Crystal, Space group, System, Method, Result
K2MgBr4, I4/mmm, -, the Bethe-Salpeter equation (on r2SCAN's bands), binding energy of the lowest singlet exciton by the Bethe-Salpeter equation 0.773 eV; height of the first bright exciton above the lowest singlet 0.000 meV; separation of the lowest singlet from the first that isn't dark 0.000 meV; total oscillator strength of the first bright exciton 3.39 per nm³; best-polarised oscillator strength of the first bright exciton 5.1 per nm³; height of the lowest singlet exciton above the lowest triplet 139.0 meV
SnSSe, -, "two-dimensional crystal, in-plane strain: +1.2%, biaxial", PBEsol, calculated smallest direct gap 1.362 eV